DFT-HSE06 gives NiRuHfSi₂ (space group No. 119) a formation energy from the elements of -0.8 eV/atom.
DFT (LDA) predicts that GaNiPtMn (space group No. 216) (remark: doubtful: it includes the strain energy of another functional's geometry) has a formation energy from the elements of -0.3 eV/atom.
r2SCAN+D3(BJ)-ATM gives Ga₂BaSiSe₆ (space group No. 1) (remark: doubtful: it includes the strain energy of another functional's geometry) a formation energy from the elements of -1.1 eV/atom.
DFT-PBEsol predicts that HfTiAl (space group P63/mmc) has a formation energy from the elements of -0.2 eV/atom.
DFT-r2SCAN predicts that Au₂Ag₆Pd (space group No. 12) has a formation energy from the elements of 0.0 eV/atom.
DFT-r2SCAN gives ZnB₄Se₃ (space group No. 215) a formation energy from the elements of 0.6 eV/atom.
r2SCAN+rVV10 gives Zn₂CdMgTe₄ (space group No. 121) a formation energy from the elements of -0.6 eV/atom.
DFT-r2SCAN predicts that NaPb2LaSe4 (space group Imma) has a formation energy from the elements of -1.3 eV/atom.
vdW-DF3-opt1 predicts that Na₂TeI₆ (space group No. 162) has a formation energy from the elements of -1.0 eV/atom.
DFT (LDA) predicts that Hg₂Zn₃PbS₅Se (space group No. 8) has a formation energy from the elements of -0.6 eV/atom.
r2SCAN+rVV10 gives CoCuZn2Sb2 (space group I-42d) a formation energy from the elements of 0.0 eV/atom.
DFT-r2SCAN predicts that AlAuPt₂ (space group No. 123) has a formation energy from the elements of -0.7 eV/atom.
DFT-HSE06 gives La3As2S (space group P-3m1) (remark: doubtful: it includes the strain energy of another functional's geometry) a formation energy from the elements of -2.0 eV/atom.
DFT-r2SCAN gives Ir₅Ru₃ (space group No. 25) a formation energy from the elements of 0.0 eV/atom.
DFT-r2SCAN gives Cd₃PbSe₄ (space group No. 8) a formation energy from the elements of -0.7 eV/atom.
DFT-r2SCAN predicts that Hf2Zn2In (space group P4/mbm) has a formation energy from the elements of -0.3 eV/atom.
r2SCAN+rVV10 predicts that Rb2Ag2HfSe4 (space group C222) has a formation energy from the elements of -1.1 eV/atom.
r2SCAN+rVV10 predicts that a random alloy of Cd0.486Zn0.514Se (space group F-43m) has a formation energy from the elements of -0.8 eV/atom.
In the lab, Sr2SiO4 (phase not stated) shows a formation enthalpy of -2304.5 kJ/mol (298 K). TM gives Sr₂SiO₄ (space group No. 139) a formation energy from the elements of -3.0 eV/atom.
DFT-r2SCAN predicts that In3Al2NSb4 (space group Imm2) has a formation energy from the elements of -0.2 eV/atom.
DFT-r2SCAN predicts that ordered Mn₂Ga₀.₅Al₂.₅ (space group No. 12) has a formation energy from the elements of -0.2 eV/atom.
WC gives VHfO₄ (space group No. 129) (remark: doubtful: it includes the strain energy of another functional's geometry) a formation energy from the elements of -2.9 eV/atom.
HSEsol gives Bi₁₂SiO₂₀ (space group No. 197) a formation energy from the elements of -1.4 eV/atom.
r2SCAN+rVV10 gives SnZrSe₃ (space group No. 12) a formation energy from the elements of -1.1 eV/atom.
Experiment gives Co2S3 (phase not stated) a formation enthalpy of -51 kcal/mol (298 K). DFT-r2SCAN gives Co₂S₃ (space group No. 60) a formation energy from the elements of -0.5 eV/atom.
DFT-HSE06 predicts that AuTaTi₂ (space group No. 40) (remark: doubtful: it includes the strain energy of another functional's geometry) has a formation energy from the elements of -0.3 eV/atom.
PBEsol+D3(BJ) gives BaSrCa2Zn2Te6 (space group Amm2) (remark: doubtful: it includes the strain energy of another functional's geometry) a formation energy from the elements of -1.2 eV/atom.
DFT-r2SCAN predicts that CrMo₄Ta₃ (space group No. 123) has a formation energy from the elements of -0.1 eV/atom.
DFT-r2SCAN predicts that Al2Ge2O7 (space group P21/c) has a formation energy from the elements of -2.4 eV/atom.
r2SCAN+U+rVV10 predicts that TiGaCs₂I₆ (space group No. 71) has a formation energy from the elements of -1.2 eV/atom.
r2SCAN+rVV10 gives Tl₂SeO₃ (space group No. 164) a formation energy from the elements of -0.9 eV/atom.
r2SCAN+rVV10 predicts that Al₂HgSrBr₈ (space group No. 148) has a formation energy from the elements of -1.4 eV/atom.